Calculated properties

According to r2SCAN+rVV10, monoclinic PrSiS3 (P21/c) (remark: 4f moments left out) has a net magnetic moment of 0.00 μB/formula unit.
At the OFR2 level, tetragonal Ta-Cr-Ir compound TaCrIr6 (P4/mmm) (remark: another spin order may be lower) shows a magnetic moment of 1.42 μB per formula unit.
According to r2SCAN, Li3LuBr6 (C2) has a magnetic moment of 0.00 μB per formula unit.
At the r2SCAN+rVV10 level, TiOI (Pmmn) (remark: the magnetic order is undecided) shows a magnetic moment of 1.00 μB/formula unit.
According to SCAN, cubic V-Co-Ni-Sn compound V4Co3Ni5Sn4 (P-43m) (remark: another spin order may be lower) has a magnetic moment of 13.06 μB/formula unit.
According to HSEsol, Fr2AgInBr6 (Fm-3m) has a net magnetic moment of 0.00 μB per formula unit.
According to PBE+D3(BJ), RuFeCTe (Pmn21) (remark: another spin order may be lower) has a total magnetic moment of 1.43 μB per formula unit.
According to PBEsol, monoclinic Co2GeSi (P21/m) has a total spin moment of 0.41 μB per formula unit.
According to optB86b-vdW, cotunnite-type SnCl2 (Pnma) has a net magnetic moment of 0.00 μB per formula unit.
At the r2SCAN+rVV10 level, tetragonal cesium sodium yttrium bromide Cs2NaYBr6 (I4/m) shows a net magnetic moment of 0.00 μB per formula unit.
According to r2SCAN+D4, monoclinic bismuth aluminum iodide Bi2AlI5 (P21/m) has a net magnetic moment of 0.00 μB/formula unit.
At the r2SCAN+rVV10 level, tetragonal lanthanum copper phosphide LaCuP2 (P4/nmm) shows a magnetic moment of 0.00 μB/formula unit.
According to rVV10, monoclinic iron iodide FeI3 (C2/m) (remark: other calculations of this phase find no net moment) has a net magnetic moment of 1.0 μB/formula unit.
At the r2SCAN level, trigonal strontium lanthanum titanium oxide SrLa4Ti4O15 (P321) shows a net magnetic moment of 0.00 μB per formula unit.
At the r2SCAN level, tetragonal Ag2HgGeS4 (I-42m) shows a total magnetic moment of 0.00 μB/formula unit.
At the r2SCAN+rVV10 level, Ti6Hg2C5 (P63/mmc) shows a magnetic moment of 0.00 μB/formula unit.
At the LDA level, tetragonal Fe-Co-Pd compound Fe9CoPd2 (P4/mmm) (remark: another spin order may be lower) shows a net magnetic moment of 25.45 μB per formula unit.
At the r2SCAN level, cubic Fe-W compound Fe7W (Im-3m) (remark: another spin order may be lower) shows a net magnetic moment of 15.07 μB/formula unit.
At the HSE06 level, tetragonal Mn-Co compound MnCo5 (P4/mmm) (remark: doubtful) shows a total magnetic moment per formula unit of 12.85 μB.
At the revPBE level, CeRhAs (Pnma) shows a total spin moment per formula unit of 0.00 μB.
At the PBEsol+U level, tetragonal Sr-Eu-Mg compound SrEu3Mg4 (P4/mmm) (remark: another spin order may be lower) shows a net magnetisation of 21.74 μB per formula unit.
According to r2SCAN, rhombohedral V-Mn-Fe compound V6MnFe3 (R-3m) has a net moment of 0.00 μB/formula unit.
At the HSEsol level, tetragonal potassium sodium sulfide K3NaS2 (P42/mcm) shows a net moment m per formula unit of 0.00 μB.
According to r2SCAN+rVV10, trigonal barium mercury iodide BaHg2I2 (P-3m1) has a total magnetic moment per formula unit of 0.00 μB.
At the r2SCAN level, triclinic nickel vanadium sulfide NiV3S6 (P-1) shows a total magnetic moment of 3.0 μB per formula unit.
According to SCAN, orthorhombic tantalum titanium niobium oxide TaTi2NbO8 (Pmmm) (remark: another spin order may be lower) has a magnetic moment of 1.69 μB/formula unit.
According to r2SCAN, rhombohedral barium rhodium rhenium oxide Ba4RhRe2O12 (R3m) has a total magnetic moment of 1.00 μB/formula unit.
According to r2SCAN+U, Sr2NiPdO5 (Cmc21) has a net moment of 0.00 μB/formula unit.
At the optB86b-vdW level, orthorhombic Ge2TeSe (Pmc21) shows a total magnetic moment of 0.00 μB/formula unit.
According to PBE+U, orthorhombic vanadium oxide VO (Immm) has a net magnetic moment of 0.00 μB per formula unit.
According to PBE, orthorhombic Li-Y-Sn compound LiYSn (Pnma) has a magnetic moment per formula unit of 0.00 μB.
According to r2SCAN, monoclinic potassium copper thorium sulfide K2Cu2ThS4 (C2/m) has a total magnetic moment per formula unit of 0.00 μB.